First-principles data

Compound & Space group & Theory & Worst-axis ρ0λ [×10⁻¹⁶ Ω m²] \\
\hline
La6RhZn5 & Immm & DFT (r2SCAN) & 25.6 \\
Al5NbZr6 & P2/m & DFT (r2SCAN) & 27.0 \\